Simulation summary

| Crystal | Space group | Functional | Result |
|---|---|---|---|
| Sc2Ga3 | Immm | PET-MAD-S 1.6 (machine-learned potential) | G_VRH 41.05 GPa; E_VRH 105.9 GPa; Poisson's ratio (Hill) 0.290; longitudinal wave velocity of the polycrystalline aggregate 5.104 km/s; transverse sound velocity vt of the polycrystalline aggregate 2.776 km/s; Debye temperature ΘD from the average sound velocity 347.7 K |
| IrPbNaH6 | F-43m | GGA-PBEsol | G_VRH 16.08 GPa; E_VRH 42.96 GPa; elastic stiffness constant C11 71.16 GPa; elastic stiffness constant C12 29.93 GPa; elastic stiffness constant C44 13.60 GPa |